Calculated properties

compound; space group; method; remark; result; expt.
CuAu-ordered In0.5Ga0.5P; P-4m2; r2SCAN; -; theoretical min. direct gap 1.36 eV; In0.5Ga0.5P (alloy, F-43m): band gap = 1.85 eV (direct)
monoclinic Li3TbDy2Se6; C2/m; HSE06; 4f levels left out; theoretical min. direct gap 2.93 eV; -
hexagonal Ga3Mo2S7; P-6; HSE06; -; theoretical min. direct gap 2.29 eV; -
tetragonal CaCu2S2; I41/amd; HSE06; -; "theoretical min. direct gap 2.75 eV; theoretical band-gap energy (incl. SOC) 2.73 eV"; -
tetragonal Co2PaUO8; I-4m2; r2SCAN+U; -; "theoretical min. direct gap 1.32 eV; theoretical band-gap energy (incl. SOC) 1.01 eV"; -
orthorhombic Tb3O2(SeO3)2Cl; Pnma; HSE06; 4f levels left out; theoretical min. direct gap 5.62 eV; -
orthorhombic SrCaLa3AlO8; Amm2; HSE06; -; "theoretical min. direct gap 4.36 eV; theoretical band-gap energy (incl. SOC) 4.28 eV; volumetric mass density 5.84 g/cc; energy above the convex hull of competing phases 126 meV atom⁻¹"; -
monoclinic K2Li2PuS4; C2/m; HSE06; -; theoretical min. direct gap 2.08 eV; -
triclinic Mn5(SO4)(OH)8; P-1; HSE06; -; theoretical min. direct gap 3.71 eV; -
triclinic C18H16Cl2N4Pd; P-1; HSE06; -; "theoretical min. direct gap 4.16 eV; theoretical band-gap energy (incl. SOC) 4.05 eV"; -
orthorhombic V2MoO8; Cmm2; GW (G0W0@r2SCAN); -; "theoretical min. direct gap 2.63 eV; Z factor at the valence band edge 0.71; quasi-particle pole strength at the conduction band bottom 0.74; theoretical band-gap energy (incl. SOC) 2.19 eV; theoretical min. direct gap (incl. SOC) 2.63 eV"; -
CuHg2AlTe4; Pmn21; HSE06; -; theoretical min. direct gap 0.95 eV; -
triclinic C17H11Cl6NO4; P-1; r2SCAN+rVV10; -; theoretical min. direct gap 4.04 eV; -
monoclinic InNp2F8; C2/m; HSE06; -; theoretical min. direct gap 0.33 eV; -
monoclinic Ba3Ti4Nb4O21; C2/c; HSE06; -; "theoretical min. direct gap 3.55 eV; theoretical band-gap energy (incl. SOC) 3.55 eV"; -
monoclinic K2NpPuTe4; P2/m; HSE06; -; theoretical min. direct gap 1.72 eV; -